Cu(111) deposited on baddeleyite-structured ZrO2(001) | r2SCAN+rVV10 with HSE06 band edges | Φ_Bn: 1.27 eV [experimental value: Cu on ZrO2: Schottky barrier for electrons = 3.25 eV (ALD film on (100) Si, internal photoemission)]
Ir(001) deposited on SrO-terminated SrTiO3(001) | r2SCAN+rVV10 with HSE06 band edges (remark: the interface didn't stay intact) | Φ_Bn: 1.03 eV
P-3m1 TiTe2(0001) on Fm-3m NaI(100) | r2SCAN+rVV10 with HSE06 band edges (remark: this method failed a lab check: a barrier's change between two metals on one substrate) | Φ_Bn: 3.25 eV | Φ_Bp: 1.21 eV
amorphous Al0.8B0.2O1.5/monolayer MoS2 | r2SCAN with hybrid band edges (remark: a learned potential made the glass; this method failed its lab check) | conduction band offset (barrier for electrons): 2.609 eV | valence band offset (barrier for holes): 2.985 eV
Fm-3m PtSn2(110) on P42/nmc HfO2(100) | r2SCAN+rVV10 with HSE06 band edges (remark: this method failed a lab check: a barrier's change between two metals on one substrate) | Φ_Bn: 2.66 eV | Φ_Bp: 3.64 eV
ZnTe(001) contacted by WGe2 | r2SCAN with HSE06 band edges (remark: this method failed a lab check: a barrier's change between two contacts on one III–V crystal; this method failed a lab check: a barrier's change between two nitrides or other such compounds on Si or Ge) | Φ_Bn: 1.30 eV | Φ_Bp: 0.66 eV
YPt2(110) [Fd-3m]/ZnS(110) [F-43m] | r2SCAN+rVV10 with HSE06 band edges (remark: this method failed a lab check: a barrier's change between two metals on one substrate) | Φ_Bn: 1.46 eV | Φ_Bp: 1.95 eV
Pt(111) deposited on CaF2(111) | r2SCAN+rVV10 with HSE06 band edges | Φ_Bn: 5.02 eV